Crystal, Symmetry, Functional, Result
AgSe3I, "Pmna, orthorhombic", r2SCAN+rVV10, rms displacement along one axis at 298 K (Ag) 0.189 Å; rms displacement along one axis at 298 K (Se) 0.149 Å; rms displacement along one axis at 298 K (I) 0.166 Å
ordered Ga0.125Al0.875N, "Cm, monoclinic", r²SCAN, rms displacement along one axis at 298 K (Ga) 0.055 Å; rms displacement along one axis at 298 K (Al) 0.056 Å; rms displacement along one axis at 298 K (N) 0.058 Å